orthorhombic BCo2Nb [Cmcm]; DFT (r2SCAN); net magnetic moment: 0.00 μB per formula unit
orthorhombic Ga3KO5 [P2_12_12_1]; DFT (r2SCAN); net moment: 0.00 μB/formula unit
Pt2Si [Fm-3m]; DFT (PBE); total magnetic moment: 0.00 μB/formula unit
cubic AlMn6Pt [Pm-3]; hybrid DFT (HSE06) (remark: another spin order may be lower); total magnetic moment per formula unit: 23.79 μB
monoclinic Ag5Ba2LaSe6 [C2/m]; r2SCAN+rVV10; total magnetic moment: 0.00 μB/formula unit
monoclinic Co2La3Mg3 [C2/m]; DFT (r2SCAN); total magnetic moment: 0.00 μB/formula unit
monoclinic Cl2O11Ti3W2 [P2_1]; DFT (r2SCAN); total magnetic moment: 0.00 μB/formula unit
tetragonal B2SiV5 [I4/mcm]; DFT (r2SCAN); magnetic moment: 0.00 μB per formula unit
hexagonal InLu2 [P6_3/mmc]; DFT (r2SCAN) (remark: the magnetic order is undecided); total magnetic moment: 0.40 μB/formula unit
rhombohedral Co2MnNiTe6 [R3]; DFT (r2SCAN); total magnetic moment per formula unit: 5.42 μB
trigonal Hg2Te [P3m1]; r2SCAN+rVV10; total spin moment: 0.00 μB/formula unit
CsDySe2 [P63/mmc]; r2SCAN+rVV10 (remark: 4f moments left out); total spin moment: 0.00 μB/formula unit